First-principles data

r²SCAN predicts that tetragonal LaPt2O4 (I41/a) has a crystal density of 10.69 g/cm^3, a ΔE vs. competing phases of -40 meV/atom, an E_coh of 5.59 eV per atom and a DOS(EF) of 0.53 per eV per atom. r²SCAN predicts that tetragonal NaCuI2 (I-42d) has a formation enthalpy of -0.78 eV per atom. PBE gives L21 Ni2MnAl a site magnetic moment (max.) of 3.28 μ_B, a magnetization of 0.99 T, a Fermi-level spin polarization magnitude of 31 % and an energy of the lowest non-ferromagnetic order relative to the ferromagnetic state of 70 meV per magnetic atom. r²SCAN predicts that KLiBi2O6 (R3) has a formation enthalpy of -1.29 eV per atom. PBEsol predicts that trigonal Zr2TaC2N (P-3m1) has a bulk modulus of 280 GPa. PBEsol gives tetragonal Ruddlesden-Popper Sr3Hf2O7 (I4/mmm) (-2% uniaxial strain along [110]) an electron effective mass m* of 0.49 m_0. LDA predicts that hexagonal CaScGeH (P-6m2) (remark: without LO-TO splitting) has a top zone-centre optical mode of 1159 cm-1. r²SCAN predicts that orthorhombic Rb2CoMn2S4 (C222) has a splitting (bipolar) of 0.00 eV. PBEsol gives tetragonal ordered Ga0.75Al0.25As (P-4m2) a bulk modulus of 70 GPa. As measured, Si (Fd-3m) has a = 5.43 Å (face-centred cubic) and a density of 2.33 g/cm³ (diamond type). PBEsol gives c-Si a cell length a of 5.435 Å, a crystal density of 2.324 g/cm^3, a mean NN distance of 2.354 Å, a d_min(Si–first shell) of 2.354 Å and a longest Si bond length in the first coordination shell of 2.354 Å. the learned potential PET-OMATPES, at its own relaxed structure and not DFT's predicts that orthorhombic Ca2MnAs2 (Ibam) has a mean atomic volume of the MLFF-optimized structure of 24.66 Å3/atom, an E_f (MLIP energies, MLIP-relaxed geometries) of -1.134 eV per atom and a machine-learned force field energy above the hull of competing phases at MLFF-optimised geometries of -27 meV/atom. LDA gives α-MgSO4 (-2.25% uniaxial strain along [010]) a theoretical bandgap energy of 5.63 eV. PBEsol predicts that pretulite (ScPO4) (-0.5% biaxial strain in the (001) plane) has a static dielectric constant κ of 11.4. r²SCAN gives trigonal La2NiH6 (P3m1) a magnetization M of 0.00 μ_B/atom. WC predicts that cubic ScN (+0.75% biaxial strain in the (001) plane) has a softest optical mode frequency at q = 0 (negative if unstable) of 295.9 cm-1. r²SCAN gives trigonal AuTa5AsN3 (P3m1) (no spin) a crystal density of 15.17 g/cm^3, an E_coh of 6.73 eV per atom and a DOS(EF) of 0.24 per eV per atom. r²SCAN predicts that orthorhombic Y2NiSi2 (Amm2) has a site magnetic moment (max.) of 0.12 μ_B, a magnetization of 0.06 T, a Fermi-level spin polarization magnitude of 7 % and an energy of the lowest non-ferromagnetic order relative to the ferromagnetic state of 9.4 meV per magnetic atom. r²SCAN gives orthorhombic Ba6PdHg3 (Immm) an average volume per atom of 40.0 Å3/atom. r²SCAN gives cubic ReBe20B2 (Fd-3m) a bulk modulus of 153 GPa. r²SCAN gives rhombohedral Tm6C2O5 (R-3m) a crystal density of 10.33 g/cm^3 and a ΔE vs. competing phases of 42 meV/atom. r2SCAN+rVV10 gives rhombohedral CsNa2Au3Bi2 (R-3m) a bulk modulus of 19 GPa. PBEsol predicts that Cr3Si-type Mo3Si (on the lattice of Mo3Ge) has a mean NN distance of 2.527 Å and a ⟨dNN⟩ (Si site, 12-fold coordination) of 2.744 Å. r²SCAN predicts that orthorhombic HfMoSn4 (F222) has a magnetization M of 0.00 μ_B/atom. PBE gives titanium substituting for zirconium in rhombohedral Hf2ZrN2 (R-3m) (25% Ti) a mean density of states in a window of roughly ±0.4 eV centred on EF of 0.456 states/eV per atom.